DFT results

Ga6PAs5 [R3] was studied in GFN1-xTB (tight binding), where its cell volume V (hexagonal axes, Z = 3) equals 854.5 Å³. In<sub>3</sub>AlNP<sub>3</sub> [No. 156] was studied in MACE-MPA-0 (machine-learned potential), where its volume of the unit cell (Z = 1) equals 176.3 Å³. BaCuMnTe<sub>3</sub> [No. 63] was studied in r²SCAN+rVV10, where its volume of the unit cell (24 atoms) equals 666.2 Å³. Within GGA-PBEsol, BeHg3Te4 [P-4m2] is found to have a conventional cell volume (Z = 1) of 249.2 Å³ and a volume per atom of 31.15 Å³. Sc<sub>2</sub>InY<sub>3</sub>N<sub>6</sub> [No. 164] was studied in GGA-PBEsol, where its unit cell volume equals 155.4 Å³, its number of atoms in the cell equals 12 and its volume per atom equals 12.95 Å³. hexagonal La2O2S [P-3m1] was studied in GGA-PBEsol, where its unit cell volume equals 95.97 Å³ and its number of atoms in the cell equals 5. half-Heusler MgCuSn was studied in r²SCAN, where its cell volume equals 236.6 Å³, its number of formula units Z equals 4 and its volume per atom equals 19.72 Å³. Within rev-vdW-DF2, GeSnO<sub>2</sub> [No. 28] is found to have a unit cell volume (8 atoms) of 133.6 Å³. Within HSE, ZrTiPt2Si2 [R3m] is found to have a conventional cell volume (hexagonal axes) of 319.0 Å³, a number of formula units Z of 3 and a volume per atom of 17.72 Å³. Within PET-OMAD-S+D3(BJ) (machine-learned potential), YInSe<sub>3</sub> [No. 160] is found to have a volume of the unit cell (hexagonal axes, Z = 3) of 400.6 Å³. Co<sub>2</sub>B<sub>6</sub>O<sub>9</sub>ClF<sub>2</sub>(NO<sub>3</sub>) [No. 146] was studied in r²SCAN+U+rVV10, where its unit cell volume (hexagonal axes) equals 743.0 Å³ and its number of atoms in the cell equals 72. HfGeSi<sub>2</sub>O<sub>8</sub> [No. 156] was studied in MACE-MPA-0 (machine-learned potential), where its cell volume equals 254.7 Å³ and its number of formula units Z equals 1.